| formula | symmetry | system | functional | remark | result |
|---|---|---|---|---|---|
| IrCa2Na2O6 | No. 12 | - | DFT-HSE06 | - | computed energy gap 2.38 eV |
| Ag3F8 | No. 14 | temperature: 300, mass of: F, mass: 107.9 | Boltzmann equation in r²SCAN+U, with F's mass set to 107.9 | without scattering by spins | Tr(κph)/3 at T = 300 K from the phonon Boltzmann equation at the r2SCAN+U level, with one atomic species assigned a different mass 0.68 W m⁻¹ K⁻¹; lattice thermal conductivity along the most conductive direction at 300 K from the Boltzmann transport equation (r2SCAN+U, atomic mass of one element changed) 0.99 W m⁻¹ K⁻¹; lattice thermal conductivity along the least conductive direction at 300 K (BTE, r2SCAN+U, atomic mass of one element modified) 0.50 W m⁻¹ K⁻¹; ratio of highest to lowest directional lattice thermal conductivity at 300 K from the Boltzmann transport equation with r2SCAN+U and a modified atomic mass for one element 2.00; average κL without isotope scattering at 300 K (r2SCAN+U BTE, one element's mass changed) 0.69 W m⁻¹ K⁻¹; κL along a at 300 K (r2SCAN+U BTE, one element's mass changed) 0.51 W m⁻¹ K⁻¹ |
| InPtAgO4 | No. 74 | - | DFT-r2SCAN | - | incompressibility 137 GPa |
| Nb2FePd | P4/mmm | - | r²SCAN+SOC | - | spin magnetisation 0.28 T |
| MgTlLiNaSbSe4 | No. 186 | - | r²SCAN+rVV10 | - | formation energy per atom -0.94 eV atom⁻¹ |
| CdTlK2Br6 | No. 14 | - | r²SCAN+rVV10 | - | EF-referenced center of mass of the occupied Cd 4d partial DOS -8.24 eV; 4p-projected electron count per Br site in the occupied bands 5.6; EF-referenced center of mass of the occupied Br 4p partial DOS -2.31 eV |
| PtTi2N | No. 166 | - | DFT-r2SCAN | - | cell volume per atom 12.7 Å3/atom |
| Ga2Mn3CrHf6N2 | No. 74 | - | DFT-r2SCAN | - | incompressibility 143 GPa |